Calculated properties

According to r2SCAN+rVV10, CoB(001) [Pnma] on top of SiO₂(001) [P4₁2₁2] has a shortest interatomic distance across the interface of 1.39 angstrom.

At the r2SCAN+rVV10 level, LaPd₃(100) [Pm-3m] on top of SrZn₂P₂(0001) [P-3m1] shows a shortest interatomic distance across the interface of 2.39 angstrom and an interfacial dipole energy of 0.31 eV.

At the r2SCAN+rVV10 level, Ca(110) [Fm-3m] on top of CrSi₂(10-10) [P6₂22] shows a shortest interatomic distance across the interface of 2.55 angstrom.

According to r2SCAN+rVV10, SiO₂(10-10) [P3₂21] on top of ScPO₄(110) [I4₁/amd] has a shortest interatomic distance across the interface of 1.68 angstrom.

At the r2SCAN+rVV10 level, Ta₂C(0001) [P-3m1] on top of KPrS₂(0001) [R-3m] shows a shortest interatomic distance across the interface of 3.69 angstrom and an interfacial dipole energy of 2.51 eV.

According to r2SCAN+rVV10, YH₂(111) [Fm-3m] on top of Ga₂O₃(0001) [R-3c] has a shortest interatomic distance across the interface of 2.40 angstrom and an interfacial dipole energy of -0.474 eV.

At the r2SCAN+rVV10 level, P4/mmm TiAl(001) on F-43m GaN(100) shows a shortest interatomic distance across the interface of 1.96 angstrom and an interfacial dipole energy of -2.59 eV.

At the r2SCAN+rVV10 level, HfSi(001) [Pnma] on top of Al₆Ge₅(11-20) [R-3c] shows a shortest interatomic distance across the interface of 2.49 angstrom and an interfacial dipole energy of -0.56 eV.

At the r2SCAN+rVV10 level, Ta₂Se₃(10-1) [P2₁/m] on top of OsSb₂(101) [Pnnm] shows a shortest interatomic distance across the interface of 2.65 angstrom and an interfacial dipole energy of -0.17 eV.

According to r2SCAN+rVV10, P6/mmm VB2(10-11) on Pnma MoO3(100) has a shortest interatomic distance across the interface of 1.42 angstrom and an interfacial dipole energy of -1.82 eV.

According to r2SCAN+rVV10, CuTe(001) [Pmmn] on top of ZrO₂(001) [P4₂/nmc] has a shortest interatomic distance across the interface of 3.26 angstrom and an interfacial dipole energy of -0.26 eV.

According to r2SCAN+rVV10, Mg(0001) [P6₃/mmc] on top of AgLaOS(001) [P4/nmm] has a shortest interatomic distance across the interface of 2.43 angstrom.